First-principles data

compound & space group & method & result \\
\hline
zinc-blende InSb & F-43m & PET-OMAD-S (machine-learned potential) & unit cell volume 276.8 Å³; number of formula units Z 4; volume per atom 34.60 Å³ \\
MgCu4Sn-type LaMgNi4 & - & DFT (r2SCAN) & unit cell volume (Z = 4) 355.0 Å³; volume per atom 14.79 Å³ \\
trigonal Hg2SeTe & P3m1 & PBE+rVV10L & unit cell volume 132.4 Å³; number of formula units Z 1 \\
Ba2Cu3O4Cl2 & I4/mmm & optB86b-vdW & volume of the conventional unit cell (22 atoms) 421.7 Å³ \\